{"formula": "SbP5", "sg": "Cm", "xc": "r²SCAN+rVV10", "remark": "doubtful: it includes the strain energy of another functional's geometry", "ΔH_f [eV atom⁻¹]": 0.11}
{"formula": "LiTlCdSe3", "sg": "Cm", "xc": "r²SCAN+rVV10", "electron effective mass m* along a direction tilted 9° from the reciprocal axis a* [m_e]": 0.17, "m_e* perpendicular to that axis [m_e]": 0.15}
{"formula": "cubic Ni₂CuIn", "sg": "Fm3̄m, cubic", "xc": "DFT-r2SCAN", "total magnetic moment per atom [μB/atom]": 0.00}
{"formula": "EuCrAmZrO6", "sg": "F-43m", "xc": "r²SCAN+U", "calculated band gap with SOC [eV]": 0.00}
{"formula": "rhombohedral LaAu₄Ga₂Al", "sg": "R3̄m, rhombohedral", "xc": "DFT-r2SCAN", "DOS at E_F [per eV per atom]": 0.34}
{"formula": "Mg2ZnGa", "sg": "P4/mmm", "xc": "DFT-r2SCAN", "shortest Mg–Zn distance [Å]": 2.84, "shortest Mg–Ga distance [Å]": 2.88}
{"formula": "trigonal La₃GeS₂", "sg": "P3̄m1, trigonal", "case": "point defect Si_Ge, 1 in 4", "xc": "PET-OMat-S (machine-learned potential)", "ΔE_sub [eV]": 0.40}
{"formula": "rhombohedral InGaO₂", "sg": "R3̄m, rhombohedral", "xc": "DFT-HSE06", "average volume per atom [Å³/atom]": 12.6}
{"formula": "MgCoMnO4", "sg": "P2/m", "xc": "r²SCAN+U", "energy above hull (E_hull) [meV per atom]": 30, "ρ [g/cm3]": 4.58}
{"formula": "diamond cubic Si", "sg": "Fd3̄m, cubic", "case": "Sn_Si–Ge_Si complex", "xc": "DFT-HSE06", "binding energy E_b (positive means attraction) for p-type limit, E_F = E_v [eV]": 0.01, "binding energy E_b (positive means attraction) for E_F = E_v + E_g/2 [eV]": 0.01, "binding energy E_b (positive means attraction) for n-type limit, E_F = E_c [eV]": 0.01, "binding energy E_b (positive means attraction) for neutral defects [eV]": 0.01}
{"formula": "rhombohedral La₇RuCl₁₂", "sg": "R3̄, rhombohedral", "xc": "r²SCAN+rVV10 shifted to the HSE06 gap", "n_o(589 nm)": 1.82, "refractive index at 589 nm for light polarized along c": 1.71}
{"formula": "Zr3Pd3ZnIn2", "sg": "Amm2", "xc": "DFT-r2SCAN", "44 component of the elastic stiffness tensor in Voigt notation [GPa]": 62.9, "55 component of the elastic stiffness tensor in Voigt notation [GPa]": 69.8, "66 component of the elastic stiffness tensor in Voigt notation [GPa]": 65.3}
{"formula": "Na2TlPuCl8", "sg": "P2/m", "xc": "r²SCAN+rVV10", "energy above hull (E_hull) [meV per atom]": 50, "E_coh per atom [eV atom⁻¹]": 3.40, "ρ [g/cm3]": 4.00, "E_form (SOC) [eV atom⁻¹]": -1.811}
{"formula": "orthorhombic TiP₄O₁₂", "sg": "Pbcn, orthorhombic", "xc": "DFT-r2SCAN", "r²SCAN bandgap excluding SOC [eV]": 3.32}
{"formula": "Ca2MnTaO6", "sg": "P21/c", "xc": "DFT-r2SCAN", "largest atomic magnetic moment [Bohr magnetons]": 3.23, "spontaneous magnetization [T]": 0.00, "energy change from FM to the most stable non-FM ordering [meV per magnetic atom]": -6.5}
{"formula": "orthorhombic CrNiP", "sg": "Pnma, orthorhombic", "xc": "DFT-r2SCAN", "11 component of the elastic stiffness tensor in Voigt notation [GPa]": 266, "12 component of the elastic stiffness tensor in Voigt notation [GPa]": 116, "13 component of the elastic stiffness tensor in Voigt notation [GPa]": 101, "22 component of the elastic stiffness tensor in Voigt notation [GPa]": 276, "23 component of the elastic stiffness tensor in Voigt notation [GPa]": 121, "33 component of the elastic stiffness tensor in Voigt notation [GPa]": 337}